Computed values

1. Hf2VN4 (C2/m): r2SCAN volume of the conventional unit cell 705.0 Å³, number of formula units Z 8, volume per atom 12.59 Å³
2. rock-salt PbTe (Fm-3m): PBEsol conventional cell volume 267.4 Å³, number of formula units Z 4
3. GeHf2C2Sn (Imm2): PET-MAD-S 1.6 (machine-learned potential) unit-cell volume 229.3 Å³, number of formula units Z 2, volume per atom 19.11 Å³
4. Na7O2BrCl2 (I4/mmm): r2SCAN conventional cell volume 463.2 Å³, number of atoms in the cell 24
5. ZrZn5 (P2/m): r2SCAN cell volume 93.80 Å³, number of formula units Z 1, volume per atom 15.63 Å³
6. Ti2TaW2C5 (P6_3/mmc): r2SCAN cell volume V 207.4 Å³, number of atoms in the cell 20
7. InSbTe2 (C2/m): r2SCAN unit cell volume 604.7 Å³, number of formula units Z 4
8. hexagonal La2O2S (P-3m1): PET-OMat-S+D3(BJ) (machine-learned potential) conventional cell volume 97.05 Å³, number of formula units Z 1
9. SnPbSi2Ge4 (I-4): PBE unit cell volume (Z = 2) 418.2 Å³
10. Sc4AsS4 (C2/m): r2SCAN unit-cell volume 367.6 Å³, number of formula units Z 2, volume per atom 20.42 Å³
11. Cs2AgBSe4 (P-1): r²SCAN+rVV10 cell volume V 571.0 Å³, number of formula units Z 2, volume per atom 35.69 Å³
12. Sc2Hf3B2C4 (Cmcm): r2SCAN volume of the conventional unit cell 541.2 Å³, number of formula units Z 4